Simulation summary

CaB2C4 (Amm2, No. 38) was studied in r²SCAN+rVV10, where its cell volume (14 atoms) equals 157.6 Å³ and its volume per atom equals 11.26 Å³.

Within r2SCAN meta-GGA, NiAs-type TiSb (P63/mmc, No. 194) is found to have a cell volume of 88.20 Å³ and a number of atoms in the cell of 4.